According to DFT (r2SCAN), TiMn2 in P6_3/mmc has a share of sunlight that a flat surface absorbs of 42 %, a transmittance of daylight through a film 10 nm thick of 19 %, a plasmonic quality −ε1/ε2 at 633 nm of 0.00, a reflectance at 633 nm of 57 %, a mean ε2 of the transitions between bands from 800 to 2500 nm of 41.6 and a mean absorption of a small sphere in water from 700 to 1350 nm of 3.4 μm² per μm³.